Simulation summary

We ran DFT-r2SCAN on magnesium dititanate (MgTi2O5) (Cmc2$_{1}$, No. 36) and found that its phonon entropy S$_{ph}$(50 K) is 4.0 J/(mol K), its phonon entropy S$_{ph}$(100 K) is 23.2 J/(mol K), its phonon entropy S$_{ph}$(200 K) is 76.8 J/(mol K), its phonon entropy S$_{ph}$(298 K) is 128.8 J/(mol K), its phonon entropy S$_{ph}$(600 K) is 245.6 J/(mol K) and its phonon entropy S$_{ph}$(1000 K) is 341.6 J/(mol K). Experimentally, MgTi2O5 (Ti3O5 type, Cmcm) has a standard entropy of 30.4 cal/(mol K) (298 K).

When InPd$_{2}$ (C2/m, No. 12) is calculated with DFT-r2SCAN, the energy above the hull (EAH) is 0.0 meV atom⁻¹, the E$_{coh}$ is 4.09 eV atom⁻¹, the total DOS at the Fermi energy is 0.26 per eV per atom, the bare linear specific-heat coefficient γ$_{b}$ is 1.86 mJ/(mol K²) and the volumetric mass density is 11 g cm⁻³.

When Ba$_{2}$CaCrO$_{6}$ (Fm$\bar{3}$m, No. 225) is calculated with DFT-r2SCAN, the constant-volume heat capacity (Cv, 50 K) is 50 J/(mol K), the constant-volume heat capacity (Cv, 100 K) is 106 J/(mol K), the constant-volume heat capacity (Cv, 200 K) is 173 J/(mol K), the constant-volume heat capacity (Cv, 298 K) is 206 J/(mol K), the constant-volume heat capacity (Cv, 600 K) is 236 J/(mol K) and the constant-volume heat capacity (Cv, 1000 K) is 244 J/(mol K).

When As$_{2}$LaPd$_{2}$ (Fmmm, No. 69) is calculated with PET-OMAD-S (machine-learned potential), the mean linear expansion coefficient α at room temperature is 18.76 10⁻⁶/K, the thermodynamic Grüneisen parameter γ$_{th}$ at room temperature is 2.880, the C$_{p}$ at room temperature is 126.45 J/(mol K) and the standard entropy at 298.15 K is 213.25 J/(mol K).

We ran PBEsol+DMFT on Zr2Ti4CuAgN2 (I4/mmm) and found that its γ is 27.52 mJ/(mol K²).

When CdInLa$_{2}$ (Fm$\bar{3}$m, No. 225) is calculated with DFT-r2SCAN, the energy above the hull (EAH) is 0.0 meV atom⁻¹, the E$_{coh}$ is 3.36 eV atom⁻¹, the total DOS at the Fermi energy is 0.56 per eV per atom, the bare linear specific-heat coefficient γ$_{b}$ is 5.28 mJ/(mol K²) and the volumetric mass density is 6.79 g cm⁻³.

We ran PBEsol+DMFT on AuLa$_{4}$Ru (Cmmm, No. 65) and found that its γ is 13.548 mJ/(mol K²).

We ran DFT-r2SCAN on Y2Pd2In (P4/mbm) and found that its phonon entropy S$_{ph}$(50 K) is 33.5 J/(mol K), its phonon entropy S$_{ph}$(100 K) is 91.0 J/(mol K), its phonon entropy S$_{ph}$(200 K) is 168.0 J/(mol K), its phonon entropy S$_{ph}$(298 K) is 216.0 J/(mol K), its phonon entropy S$_{ph}$(600 K) is 302.0 J/(mol K) and its phonon entropy S$_{ph}$(1000 K) is 365.5 J/(mol K).

When MnSc$_{2}$Se$_{4}$ (C2/m, No. 12) is calculated with DFT-r2SCAN, the constant-volume heat capacity (Cv, 50 K) is 53.2 J/(mol K), the constant-volume heat capacity (Cv, 100 K) is 116.2 J/(mol K), the constant-volume heat capacity (Cv, 200 K) is 155.4 J/(mol K), the constant-volume heat capacity (Cv, 298 K) is 165.2 J/(mol K), the constant-volume heat capacity (Cv, 600 K) is 172.2 J/(mol K) and the constant-volume heat capacity (Cv, 1000 K) is 173.6 J/(mol K).

When Al$_{2}$As$_{3}$In (Pmn2$_{1}$, No. 31) is calculated with PET-OMAD-S (machine-learned potential), the lowest q = 0 optical phonon frequency ν$_{opt}$ (minus sign if imaginary) is 42.55 cm⁻¹, the mean linear expansion coefficient α at room temperature is 3.869 10⁻⁶/K, the thermodynamic Grüneisen parameter γ$_{th}$ at room temperature is 0.467, the C$_{p}$ at room temperature is 136.68 J/(mol K) and the standard entropy at 298.15 K is 194.88 J/(mol K).

When Nb10Si6C (P-31m) is calculated with DFT-r2SCAN, the phonon entropy S$_{ph}$(50 K) is 17 J/(mol K), the phonon entropy S$_{ph}$(100 K) is 94 J/(mol K), the phonon entropy S$_{ph}$(200 K) is 265 J/(mol K), the phonon entropy S$_{ph}$(298 K) is 401 J/(mol K), the phonon entropy S$_{ph}$(600 K) is 675 J/(mol K) and the phonon entropy S$_{ph}$(1000 K) is 886 J/(mol K).

When Ca$_{6}$Ni$_{2}$Sn (Immm, No. 71) is calculated with DFT-r2SCAN, the energy above the hull (EAH) is 67 meV atom⁻¹, the E$_{coh}$ is 3.03 eV atom⁻¹, the total DOS at the Fermi energy is 0.46 per eV per atom, the bare linear specific-heat coefficient γ$_{b}$ is 9.81 mJ/(mol K²), the volumetric mass density is 3.14 g cm⁻³ and the ΔE$_{f}$ with SOC is -0.246 eV atom⁻¹.

We ran DFT-r2SCAN on IrMg$_{2}$O$_{8}$Rh (Cmmm, No. 65) and found that its energy above the hull (EAH) is 100 meV atom⁻¹, its E$_{coh}$ is 4.62 eV atom⁻¹, its total DOS at the Fermi energy is 0.06 per eV per atom, its bare linear specific-heat coefficient γ$_{b}$ is 1.8 mJ/(mol K²), its volumetric mass density is 6.05 g cm⁻³ and its ΔE$_{f}$ with SOC is -1.402 eV atom⁻¹.

We ran DFT-r2SCAN on Na$_{2}$Sr$_{2}$Tl (I4/mmm, No. 139) and found that its energy above the hull (EAH) is 19 meV atom⁻¹, its E$_{coh}$ is 1.79 eV atom⁻¹, its total DOS at the Fermi energy is 0.59 per eV per atom, its bare linear specific-heat coefficient γ$_{b}$ is 6.90 mJ/(mol K²), its volumetric mass density is 3.58 g cm⁻³ and its ΔE$_{f}$ with SOC is -0.243 eV atom⁻¹.

We ran DFT-r2SCAN on Ga$_{2}$In$_{5}$ (P$\bar{1}$, No. 2) and found that its E$_{coh}$ is 2.48 eV atom⁻¹, its total DOS at the Fermi energy is 0.38 per eV per atom, its bare linear specific-heat coefficient γ$_{b}$ is 6.30 mJ/(mol K²) and its volumetric mass density is 6.75 g cm⁻³.

We ran PBEsol+DMFT on AuNiSn$_{4}$ (P4/mmm, No. 123) and found that its γ is 6.120 mJ/(mol K²).

When CrPdAs (P-62m) is calculated with DFT-r2SCAN, the energy above the hull (EAH) is 63 meV atom⁻¹, the E$_{coh}$ is 3.78 eV atom⁻¹, the total DOS at the Fermi energy is 0.13 per eV per atom, the bare linear specific-heat coefficient γ$_{b}$ is 0.90 mJ/(mol K²) and the volumetric mass density is 8.29 g cm⁻³.

When AlCTi$_{2}$ MAX phase is calculated with PBEsol+DMFT, the γ is 3.384 mJ/(mol K²). In the lab, it shows a Sommerfeld coefficient of 4.6 mJ/(mol K²) (MAX phase, low-temperature heat capacity).

We ran r2SCAN+U on NiO$_{10}$Ta$_{2}$Te$_{2}$ (P$\bar{1}$, No. 2) and found that its phonon entropy S$_{ph}$(50 K) is 22 J/(mol K), its phonon entropy S$_{ph}$(100 K) is 80 J/(mol K), its phonon entropy S$_{ph}$(200 K) is 200 J/(mol K), its phonon entropy S$_{ph}$(298 K) is 303 J/(mol K), its phonon entropy S$_{ph}$(600 K) is 525 J/(mol K) and its phonon entropy S$_{ph}$(1000 K) is 706 J/(mol K).

We ran DFT (LDA) on Cs$_{2}$H$_{6}$Si (Fm$\bar{3}$m, No. 225) (remark: doubtful) and found that its mean linear expansion coefficient α at room temperature is 26.58 10⁻⁶/K, its thermodynamic Grüneisen parameter γ$_{th}$ at room temperature is 1.479, its C$_{p}$ at room temperature is 108.90 J/(mol K) and its standard entropy at 298.15 K is 148.32 J/(mol K).

When a (101)-oriented surface of Co$_{3}$Ni$_{2}$Pd (P4/mmm, No. 123) (4.9 Å thick layer) is calculated with PBEsol+DMFT, the γ is 229.50 mJ/(mol K²).

We ran r2SCAN+rVV10 on ZrYON glass (26.1 at.% Zr, 14.7 at.% Y, 29.6 at.% O and 29.6 at.% N) (remark: a learned potential made the glass) and found that its vibrational contribution to the entropy at room temperature is 2.43 k_B per atom and its zero-point energy is 64.8 meV atom⁻¹.

When 1T-tantalum(IV) sulfide (TaS2) is calculated with r2SCAN+rVV10, the energy above the hull (EAH) is 23 meV atom⁻¹, the E$_{coh}$ is 6.02 eV atom⁻¹, the total DOS at the Fermi energy is 0.49 per eV per atom, the bare linear specific-heat coefficient γ$_{b}$ is 3.45 mJ/(mol K²), the volumetric mass density is 6.97 g cm⁻³ and the ΔE$_{f}$ with SOC is -1.181 eV atom⁻¹. In the lab, it shows a Sommerfeld coefficient of 1.401 mJ/(mol K²) (1T, quenched; linear fit, low-temperature points deviate upward, low-temperature heat capacity) and a density of 7.1 g/cm³ (1s, pycnometry). In the lab, TaS2 (phase not stated) shows a cohesive energy of 5.87 eV per atom and a formation enthalpy of -354 kJ/mol, or -1.223 eV/atom (298.15 K).

We ran DFT-r2SCAN on Chevrel-phase Mo$_{6}$S$_{8}$Sr and found that its phonon entropy S$_{ph}$(50 K) is 39 J/(mol K), its phonon entropy S$_{ph}$(100 K) is 118 J/(mol K), its phonon entropy S$_{ph}$(200 K) is 285 J/(mol K), its phonon entropy S$_{ph}$(298 K) is 411 J/(mol K), its phonon entropy S$_{ph}$(600 K) is 656 J/(mol K) and its phonon entropy S$_{ph}$(1000 K) is 843 J/(mol K).

When Ca$_{2}$Cu$_{9}$Zn$_{3}$ (C222, No. 21) is calculated with DFT-r2SCAN, the energy above the hull (EAH) is 51 meV atom⁻¹, the E$_{coh}$ is 3.22 eV atom⁻¹, the total DOS at the Fermi energy is 0.36 per eV per atom, the bare linear specific-heat coefficient γ$_{b}$ is 11.8 mJ/(mol K²) and the volumetric mass density is 6.98 g cm⁻³.

When fcc calcium metal (Ca) (Fm$\bar{3}$m, No. 225) is calculated with DFT-r2SCAN, the phonon entropy S$_{ph}$(50 K) is 5.6 J/(mol K), the phonon entropy S$_{ph}$(100 K) is 16.6 J/(mol K), the phonon entropy S$_{ph}$(200 K) is 31.9 J/(mol K), the phonon entropy S$_{ph}$(298 K) is 41.4 J/(mol K), the phonon entropy S$_{ph}$(600 K) is 58.6 J/(mol K) and the phonon entropy S$_{ph}$(1000 K) is 71.3 J/(mol K). As measured, it has a standard entropy of 41 J/(mol K) (298 K).

We ran PET-OMAD-S (machine-learned potential) on Cr$_{2}$VW (Fm$\bar{3}$m, No. 225) and found that its lowest q = 0 optical phonon frequency ν$_{opt}$ (minus sign if imaginary) is 223.8 cm⁻¹, its mean linear expansion coefficient α at room temperature is 6.762 10⁻⁶/K, its thermodynamic Grüneisen parameter γ$_{th}$ at room temperature is 1.680, its C$_{p}$ at room temperature is 90.64 J/(mol K) and its standard entropy at 298.15 K is 100.96 J/(mol K).

We ran r2SCAN+rVV10 on S-Ge-Te glass (32 at.% Ge and 30 at.% Te, balance S) (remark: a learned potential made the glass) and found that its vibrational contribution to the entropy at room temperature is 4.51 k_B per atom and its zero-point energy is 32.9 meV atom⁻¹.

We ran DFT-r2SCAN on Ga$_{3}$La$_{2}$PtZn$_{4}$ (P$\bar{4}$m2, No. 115) and found that its energy above the hull (EAH) is 58 meV atom⁻¹, its E$_{coh}$ is 3.42 eV atom⁻¹, its total DOS at the Fermi energy is 0.53 per eV per atom, its bare linear specific-heat coefficient γ$_{b}$ is 12.4 mJ/(mol K²), its volumetric mass density is 8.06 g cm⁻³ and its ΔE$_{f}$ with SOC is -0.616 eV atom⁻¹.

When C$_{2}$GaTi$_{3}$ (P6$_{3}$/mmc, No. 194) is calculated with PBEsol+DMFT at 600 K with a fixed double counting, the share of the density of states projected onto magnetic ions at the poorer gap edge in dynamical mean-field theory (0 if there is no gap or a wide band sets it) is 0.00 % and the electronic heat capacity coefficient by DMFT is 4.92 mJ/(mol K²).

We ran DFT-r2SCAN on Co$_{5}$DyP$_{3}$ (Pnma, No. 62) and found that its energy above the hull (EAH) is 0.0 meV atom⁻¹, its total DOS at the Fermi energy is 0.22 per eV per atom, its bare linear specific-heat coefficient γ$_{b}$ is 4.77 mJ/(mol K²), its volumetric mass density is 8.46 g cm⁻³ and its net magnetic moment excluding 4f moments is 0.00 μB per formula unit.

We ran DFT-r2SCAN on Gd$_{2}$GeO$_{5}$ (Pnma, No. 62) and found that its phonon entropy S$_{ph}$(50 K) is 12.0 J/(mol K), its phonon entropy S$_{ph}$(100 K) is 43.2 J/(mol K), its phonon entropy S$_{ph}$(200 K) is 109.6 J/(mol K), its phonon entropy S$_{ph}$(298 K) is 166.4 J/(mol K), its phonon entropy S$_{ph}$(600 K) is 287.2 J/(mol K) and its phonon entropy S$_{ph}$(1000 K) is 384.8 J/(mol K).